Simulation summary

Zr2RuRh (P4/mmm) by r2SCAN -> formation energy from the elements -0.75 eV per atom
ordered La₂Ni₃AuSi₀.₅Ge₃.₅ (#121) by SG4 -> DOS within ~0.4 eV of EF 0.559 states/eV per atom
ordered CdTe₀.₅Se₀.₅ (#115) by r2SCAN+rVV10 shifted to the HSE06 gap -> n∞ 2.60, ε_inf 6.78, RI at 589 nm 2.81, optical birefringence (λ → ∞) 0.007, birefringence (λ = 589 nm) 0.043, energy at which direct absorption first reaches 1 per micrometre 1.40 eV
yttrium aluminum telluride (Y₃AlTe) (#12) by r2SCAN+rVV10 -> number of 4d electrons per yttrium atom in filled states 2.1, mean energy of the filled yttrium 4d states measured from the Fermi level -1.64 eV, number of 3p electrons per aluminum atom in filled states 2.6, mean energy of the filled aluminum 3p states measured from the Fermi level -1.59 eV, number of 5s electrons per tellurium atom in filled states 1.6, mean energy of the filled tellurium 5s states measured from the Fermi level -12.33 eV